Crystal; Symmetry; Case; Theory; Remark; Result
FrK2AgAu2P2; C2/m, no. 12; -; DFT-PBEsol; -; "directionally averaged hole effective mass (harmonic mean) 0.278 m0; polycrystalline shear modulus in the Voigt-Reuss-Hill approximation 12.86 GPa; Young's modulus (Voigt–Reuss–Hill average) 33.34 GPa; median of the optical transition energies 3.080 eV; Poisson's ratio (Voigt–Reuss–Hill average) 0.296"
NdOCl(001)/PdS2(001) junction; -; -; r²SCAN+rVV10 with HSE06 band edges; 4f levels left out; "VBM of NdOCl relative to PdS2 -2.45 eV; CBM of NdOCl relative to PdS2 2.59 eV"
CaCuMg6O8; P4/mmm, no. 123; -; r²SCAN+U; -; maximum spin moment within an atomic sphere 0.68 μB
Sn7Te10; R-3m; -; r²SCAN+rVV10; -; "unscreened plasma energy of the conduction electrons 2.87 eV; lowest principal unscreened plasma frequency 2.19 eV; solar absorptance of an opaque sample 49 %; visible light transmission (VLT) through a 10 nm film 25 %; avg. Im ε_inter for λ from 800 to 2500 nm 19"
RhSi4As4; P1, no. 1; -; DFT-r2SCAN; -; heat of formation -0.21 eV/atom
CaY2O4; Cmcm; at 600 K; DFT-r2SCAN; -; "lattice thermal conductivity along the a axis 3.4 W m-1 K-1; lattice thermal conductivity κ_l in the b direction 2.5 W m-1 K-1; lattice thermal conductivity along [001] 2.2 W m-1 K-1"
La2Pd2O5; P4_2/m, no. 84; electrons; HSE06 with spin–orbit coupling; -; "maximum S²σ/τ at 300 K 9.5 ×10¹⁰ W/(m K² s); maximum S²σ/τ at 600 K 18 ×10¹⁰ W/(m K² s); maximum S²σ/τ at 900 K 22 ×10¹⁰ W/(m K² s)"
yttrium tetraboride; P4/mbm, no. 127; -; DFT-r2SCAN; -; "highest phonon frequency ω_max 1235 1/cm; ⟨ω_ph⟩ 567 1/cm; Debye temperature from the mean phonon frequency 1087 K; widest phononic band gap 121 1/cm; vibrational zero-point energy 105.4 meV atom⁻¹; c_v at 298 K 0.539 J/g·K"
Hf2Te3; P21/m; -; r²SCAN+rVV10; -; "Hf 5d partial density of states at the Fermi level per eV per Hf atom 0.39; Te 5s partial density of states at the Fermi level per eV per Te atom 0.003; Te 5p partial density of states at the Fermi level per eV per Te atom 0.047"
LaRh3As; I4mm, no. 107; -; DFT-r2SCAN; -; "stiffness matrix element C11 209 GPa; stiffness matrix element C12 116 GPa; stiffness matrix element C13 130 GPa; stiffness matrix element C33 221 GPa; stiffness matrix element C44 43.6 GPa; stiffness matrix element C66 64.2 GPa"
Al2B3N5; I-4m2, no. 119; -; r²SCAN+D4; -; "lowest optical-branch frequency at the BZ center (negative for an imaginary mode) 223.8 1/cm; mean high-frequency relative permittivity 4.521; zero-frequency electronic refractive index (directional average) 2.126; birefringence Δn (n_e − n_o) -0.014"
K2Y2Se3S; Cm; -; PET-OMat-S (machine-learned potential); -; "polycrystalline shear modulus in the Voigt-Reuss-Hill approximation 21.01 GPa; Young's modulus (Voigt–Reuss–Hill average) 52.83 GPa; highest Γ-point phonon frequency of the simulation cell 237.6 1/cm; enthalpy of mixing ΔH_mix from the P-3m1 end members KYS2 and KYSe2 4.241 meV atom⁻¹; Poisson's ratio (Voigt–Reuss–Hill average) 0.257; polycrystalline longitudinal sound velocity 4.142 km s⁻¹"
In0.25Sc0.75TaO4; P2/c, no. 13; random alloy; DFT-r2SCAN; -; "mixing energy 2.0 meV atom⁻¹; regular-solution interaction parameter 0.065 eV per shared site; calculated density 7.23 g cm⁻³; excess volume relative to Vegard's law 0.0 %"
FePt4Pd; P4/mmm; (101) surface, 10.6 Å film; DFT-HSE06; -; calculated band-gap energy 0.00 eV
Sc4BSe3; Cmmm, no. 65; -; DFT-r2SCAN; -; density of electronic states at ε_F 0.28 per eV per atom
Sr2MgAu3In4; P-4m2, no. 115; -; DFT-r2SCAN; -; "volume-specific absorption cross-section σ_abs/V of a small sphere in H₂O (400–700 nm) 26 μm²/μm³; volume-specific absorption cross-section σ_abs/V of a small sphere in H₂O (700–1350 nm) 6.4 μm²/μm³"
Ni2Si on ZnTe(001); -; -; DFT-r2SCAN; -; interfacial energy per unit area (γ_int) 1.62 J m⁻²
Fe3C(110)/KNdS2(10-14); -; -; r²SCAN+rVV10; this method failed a lab check: work of separation; work of separation 1.44 J m⁻²
Na3Mn2ThSe6; C2/m; -; DFT-r2SCAN; -; total magnetic moment per atom 0.75 μ_B/atom
HfPd3 on Si(110); -; -; r²SCAN with HSE06 band edges; this method failed its lab check; "barrier height Φ_Bn 0.50 eV; barrier height Φ_Bp 0.62 eV"
SrGa2Te4; Cccm, no. 66; holes; HSE06 with spin–orbit coupling; -; "S (300 K, doping 1e+18 cm⁻³) 442 uV/K; S (300 K, doping 1e+19 cm⁻³) 252 uV/K; S (300 K, doping 1e+20 cm⁻³) 104 uV/K; S (300 K, doping 1e+21 cm⁻³) 43 uV/K"
Zr5Ta2Nb5O5N15; Cm, no. 8; -; DFT-r2SCAN; -; V/N 13.4 Å³/atom
Pd2As2O7; C2/c, no. 15; -; DFT-r2SCAN; -; "hole mass along the b-axis 9.2 m0; hole effective mass at 13° from [10−1] 14 m0; hole effective mass at 14° from [101] 15 m0"
BaZnGa2; R-3m, no. 166; -; DFT-r2SCAN; -; "EFG V_zz (Ba) -2.40 ×10²¹ V/m²; Ba quadrupolar asymmetry parameter η_Q 0.00; modulus of the barium nuclear quadrupole coupling e²Qq/h 13.7 MHz; highest Ba NQR frequency 6.85 MHz; EFG V_zz (Zn) 4.25 ×10²¹ V/m²; Zn quadrupolar asymmetry parameter η_Q 0.00"